Calculated properties

α-AgGaO2 / HSE06, on the structure from r2SCANh, of the electrons alone, at long wavelengths / refractive index n (HSE06) 2.252 / HSE06 birefringence 0.094